| Compound | Symmetry | Theory | Unit cell volume (hexagonal axes) [Å³] | Number of formula units Z |
|---|---|---|---|---|
| rhombohedral C<sub>2</sub>LiMo | No. 166 | r²SCAN | 126.7 | 3 |